First-principles data

Within r2SCAN shifted to the HSE06 gap, Li2BaSbH (No. 63) is found to have a refractive index at 589 nm (along a) of 3.02, a refractive index at 589 nm (along b) of 3.35 and a refractive index at 589 nm (along c) of 3.52.
Within r2SCAN shifted to the HSE06 gap, CsNi2S3 (P-3m1) is found to have a refractive index at 589 nm (across c) of 3.55 and a refractive index at 589 nm (along c) of 2.68.
BaPt2S4 (No. 11) was studied in r2SCAN shifted to the HSE06 gap, where its refractive index at 589 nm (perpendicular to the ab plane) equals 2.97, its refractive index at 589 nm (along b) equals 3.17 and its refractive index at 589 nm (along a) equals 3.42.
Within r2SCAN+rVV10 shifted to the HSE06 gap, Cu2CdI2Br2 (P2) is found to have a refractive index at 589 nm (at 46° from a) of 2.23, a refractive index at 589 nm (along b) of 2.23 and a refractive index at 589 nm (at 44° from c) of 2.29.
Within r2SCAN shifted to the HSE06 gap, SrTiSi3O9 (No. 188) is found to have a refractive index at 589 nm (across c) of 1.74 and a refractive index at 589 nm (along c) of 1.76.
Within r2SCAN+rVV10 shifted to the HSE06 gap, ordered GeSe0.25S0.75 (No. 6) is found to have a refractive index at 589 nm (nearly perpendicular to the ab plane) of 3.21, a refractive index at 589 nm (at 4° from a) of 4.05 and a refractive index at 589 nm (along b) of 6.05.
Cu2HfTeSeS (C2/m) was studied in r2SCAN shifted to the HSE06 gap, where its refractive index at 589 nm (along b) equals 3.32, its refractive index at 589 nm (at 7° from a) equals 3.39 and its refractive index at 589 nm (nearly perpendicular to the ab plane) equals 4.19.
MgSc2HfN4 (No. 10) was studied in r2SCAN shifted to the HSE06 gap, where its refractive index at 589 nm (at 32° from a) equals 3.27, its refractive index at 589 nm (along b) equals 3.62 and its refractive index at 589 nm (at 51° from c) equals 3.69.
Within r2SCAN+rVV10 shifted to the HSE06 gap, PbGa2Br8 (No. 12) is found to have a refractive index at 589 nm (along b) of 1.91, a refractive index at 589 nm (at 23° from c) of 1.99 and a refractive index at 589 nm (at 17° from a) of 2.02.
Sr2CuReN4 (No. 11) was studied in r2SCAN shifted to the HSE06 gap, where its refractive index at 589 nm (along a) equals 2.77, its refractive index at 589 nm (perpendicular to the ab plane) equals 2.90 and its refractive index at 589 nm (along b) equals 2.95.
Na(CH4ON2)Cl·H2O (No. 5) was studied in r2SCAN+rVV10 shifted to the HSE06 gap, where its refractive index at 589 nm (at 7° from c) equals 1.51, its refractive index at 589 nm (along b) equals 1.54 and its refractive index at 589 nm (nearly perpendicular to the bc plane) equals 1.61.
Within r2SCAN shifted to the HSE06 gap+SOC, PaOSBr (No. 160) is found to have a refractive index at 589 nm (across c) of 2.96 and a refractive index at 589 nm (along c) of 2.62.